Ca4V2O9 (P21/c), (100) surface / r²SCAN+U / surface ionisation energy: 6.88 eV
double perovskite Ba2DyNbO6, (100) face, outermost layer O, subsurface 2 Ba, from the bulk band edges / r²SCAN (remark: 4f levels left out) / surface ionisation energy: 4.32 eV
CuNb3O8 (P21/c), (10-2) surface, ending in O over CuO, from the bulk band edges / HSE / surface ionisation energy: 7.11 eV
CuP2 (P21/c), (001) surface, ending in CuP over P, from the bulk band edges / r²SCAN / surface ionisation energy: 5.09 eV
ilmenite-type MgSiO3, (10-11) face, outermost layer O, subsurface Si, from the bulk band edges / r²SCAN / surface ionisation energy: 9.00 eV
CaMg2S3 (Immm, no. 71), (010) face, 13.5 Å thick film / SCAN+rVV10 / surface ionisation energy: 5.47 eV
ordered MgTe0.75Se0.25 (I-42m, no. 121), (102) face / r²SCAN+rVV10 / surface ionisation energy: 6.08 eV
AgGaTe2 (R3m), (11-20) surface, 11.1 Å film / HISS+SOC / surface ionisation energy: 5.41 eV
MgZnSn2As4 (I-4), (110) surface, ending in ZnSnAs2 over As, from the bulk band edges / HSE / surface ionisation energy: 5.47 eV
La2MgSiO6 (R-3, no. 148), (10-14) face / GGA-PBEsol / surface ionisation energy: 6.06 eV
LaC6N9 (Cmcm, no. 63), (010) face, outermost layer N, subsurface 2 C, from the bulk band edges / r²SCAN / surface ionisation energy: 7.17 eV
Ba3Si2As4 (C2/c, no. 15), (001) face, outermost layer Si, subsurface As, from the bulk band edges / HSE / surface ionisation energy: 4.06 eV
KSm(SO4)2·H2O (P21/c, no. 14), (110) face, outermost layer O, subsurface KO and KH, from the bulk band edges / HSE (remark: 4f levels left out) / surface ionisation energy: 8.28 eV
BaFe2(PO4)2 (P1, no. 1), (001) face, outermost layer half a layer of Ba, subsurface O, P and 3 O, from the bulk band edges / r²SCAN+U / surface ionisation energy: 3.62 eV
ordered Mg0.25Cd0.75S (P-43m, no. 215), (210) face, outermost layer Cd (out of MgCd), subsurface half a layer of S, half a layer of Cd and 2 S, from the bulk band edges / HSE / surface ionisation energy: 6.47 eV
Na2Pd3O4 (Immm, no. 71), (011) face, outermost layer Pd, subsurface O, from the bulk band edges / r²SCAN / surface ionisation energy: 4.18 eV
Y2CoF8 (C2/m, no. 12), (001) face, outermost layer F (out of 3 F), subsurface Co, from the bulk band edges / HSE / surface ionisation energy: 9.35 eV
CaMnP2O7 (P-1), (100) surface, ending in O over O, from the bulk band edges / HSE / surface ionisation energy: 8.05 eV
C4H12N2O10P2V2 (P21/c, no. 14), (001) face, outermost layer half a layer of H, subsurface 2 H and VO, from the bulk band edges / HSE / surface ionisation energy: 6.07 eV
K2AuBi (Cmcm, no. 63), (110) face, outermost layer K, subsurface Bi, from the bulk band edges / HSE / surface ionisation energy: 3.03 eV
C10H8Br4CdN2 (P21/c, no. 14), (11-2) face, outermost layer H (out of C5H4Br), subsurface CH (out of C3NH2), CBr (out of CdC4H2Br2), C (out of C3NH2), C2H (out of C5H4Br), N, HBr (out of HBr2) and Cd, from the bulk band edges / r²SCAN+rVV10 / surface ionisation energy: 6.45 eV
Ca3Mg2Cu2As4 (P-3m1, no. 164), (0001) face, outermost layer Mg, subsurface As, from the bulk band edges / HSE / surface ionisation energy: 2.72 eV
strontianite (SrCO3) (Pnma), (101) surface / r²SCAN / surface ionisation energy: 5.53 eV
HfSn2S6, 2D sheet, in-plane εxx = εyy = +2.4% / r²SCAN / ionisation energy: 7.11 eV